Calculated properties

Y2ScZn6Al6 (space group Fmmm), +1.2% uniaxial strain along [001]
functional: BEEF-vdW
density of states within about 0.4 eV of the Fermi level: 0.293 states/eV per atom

Sr2Ir5Ge4 (space group Fmmm)
functional: HISS
density of states within about 0.4 eV of the Fermi level: 0.275 states/eV per atom

Ir7Al (space group Fm-3m), neutral Al vacancy, 32-atom cell
functional: GGA-PBEsol
remark: doubtful
density of states within about 0.4 eV of the Fermi level: 0.809 states/eV per atom

Zr4Co3NiSi4 (space group I-42m, #121), +1.5% equibiaxial strain in (001), other strain components zero
functional: r²SCAN
density of states within about 0.4 eV of the Fermi level: 0.773 states/eV per atom
spin polarisation near the Fermi level: -50.64 %
largest spin moment on one atom: 0.869 μB

Ti2ZrMoS8 (space group P2/m, #10)
functional: HSE
density of states within about 0.4 eV of the Fermi level: 0.107 states/eV per atom
spin polarisation near the Fermi level: 78.78 %
largest spin moment on one atom: 1.501 μB

B19 TiAu martensite
functional: LDA (VWN)
density of states within about 0.4 eV of the Fermi level: 1.245 states/eV per atom
spin polarisation near the Fermi level: 3.25 %

NiAs-type AlP (space group P63/mmc), Ru substituting for Al, 1 in 18
functional: r²SCAN
density of states within about 0.4 eV of the Fermi level: 0.194 states/eV per atom

Sr3La3ScSe8 (space group R-3m, #166), neutral vacant lanthanum site (Va_La), supercell size: 30 atoms
functional: AM05
density of states within about 0.4 eV of the Fermi level: 0.201 states/eV per atom

HfTa5N6 (space group P-3m1)
functional: GGA-PBEsol
density of states within about 0.4 eV of the Fermi level: 0.304 states/eV per atom

IrAl3 (space group P63/mmc), Ta substituting for Ir, 5.56% Ta
functional: HSE
density of states within about 0.4 eV of the Fermi level: 0.134 states/eV per atom

AuAg2 (space group I4/mmm, #139), platinum on the silver site (Pt_Ag), 1 out of 18
functional: r2SCAN+SOC
remark: doubtful
density of states within about 0.4 eV of the Fermi level: 0.240 states/eV per atom

Y2Co3Al (space group R-3m, #166)
functional: r2SCAN+rVV10
density of states within about 0.4 eV of the Fermi level: 1.023 states/eV per atom